DFT results

ScOBr [Pmmn]
functional: rev-vdW-DF2
magnetization M: 0.00 Bohr magnetons per atom

Rb2Li2TiS4 [#21]
functional: HSE06
magnetization M: 0.00 Bohr magnetons per atom